At the r²SCAN+rVV10 with HSE06 band edges level, Fm-3m KBr(110) on Cmcm YBO3(100) shows a valence band discontinuity ΔE_v (positive if higher in KBr) of 0.10 eV and a conduction band discontinuity ΔE_c (positive if higher in KBr) of -1.50 eV.

According to r2SCAN, SnTa3S6 in P63/mcm has an electrical resistivity at 300 K of 71.0 uOhm cm.

At the r²SCAN+rVV10 level, AlInBa2Te5 in No. 36 (at T = 300 K) shows an a-axis lattice thermal conductivity of 1.2 W/(m K), a b-axis lattice thermal conductivity of 0.39 W/(m K) and a κ_lat (c axis) of 0.58 W/(m K).

At the r2SCAN level, Mg8Zn2Ga3 in Cmmm shows an interband ε_2 at 3 eV of 11 and an interband ε_2 at 5 eV of 2.0.

According to r²SCAN+SOC, hole transport in PdGeS3 in No. 12 (remark: The undoped crystal's own electrons and holes change the coefficient by 10 μV/K or more up to 10¹⁸ per cm³ at 900 K, and the second set's often at heavier doping and lower temperature too. Those values hang on the gap, and on giving electrons and holes the same relaxation time. r2SCAN usually makes a gap too narrow) has a maximum PF/τ at 600 K of 19 ×10¹⁰ W/(m K² s).

At the r2SCAN level, Ga2Ni4TiSc in No. 187 shows a Drude plasma frequency of 4.05 eV, an rms electron group velocity at E_F of 3.39 ×10⁵ m/s, a resistivity–mean free path product (ρλ) of 11.0 ×10⁻¹⁶ Ω m², a lowest plasma frequency ω_p of 2.84 eV, a largest principal plasma frequency of 4.53 eV and a ρλ product along the best axis of 8.88 ×10⁻¹⁶ Ω m².

According to r2SCAN, RbPb2IO6 in P21/c has an effective hole mass along a direction 6° from the a axis of 1.4 m₀, a b-axis hole effective mass of 4.3 m₀ and a hole effective mass m_h* at 6° from the (001) normal of 4.6 m₀.

At the r2SCAN level, V3Ca5O12Cl in No. 176 shows a C11 of 108 GPa, a C12 of 40.6 GPa, a C13 of 56.8 GPa, a C33 of 155 GPa and a C44 of 34.1 GPa.